| Crystal | Space group | Theory | Remark | Result |
|---|---|---|---|---|
| ZrHf2O3N2 | Cmcm, no. 63 | r2SCAN | - | magnetic moment 0.00 μB/formula unit |
| La3As4 | Fdd2, no. 43 | r2SCAN+rVV10 | - | total spin moment 0.00 μB/formula unit |
| CuGaTeS | I212121 | r2SCAN | - | magnetic moment 0.00 μB/formula unit |
| TaBiRa2O6 | I4/mmm, no. 139 | HSE06 | - | total spin moment 0.00 μB per formula unit |
| Ga2RhHo | Cmcm, no. 63 | PBE | 4f moments left out | total magnetic moment per formula unit 0.00 μB |
| MnAg7O12 | F-43m, no. 216 | r2SCAN | - | net moment 0.00 μB/formula unit |
| Ni16Ti6Ge7 | Fm-3m, no. 225 | LDA | - | magnetic moment per formula unit 0.00 μB |
| MnZnSe2 | Cm | mBJ | - | total magnetic moment 0.00 μB/formula unit |
| U2Cs5S4ICl8 | Immm, no. 71 | r2SCAN+rVV10 | the magnetic order is undecided | magnetic moment 4.0 μB per formula unit |
| Rh2RbTe2 | I4/mmm, no. 139 | r2SCAN+rVV10 | the magnetic order is undecided | magnetic moment 0.81 μB per formula unit |
| hexagonal Ge2Sb2Te5 | P-3m1 | PBE | - | magnetic moment 0.00 μB per formula unit |
| calcium iridate (CaIrO3) | Pbam, no. 55 | r2SCAN | the magnetic order is undecided | total spin moment per formula unit 0.1 μB |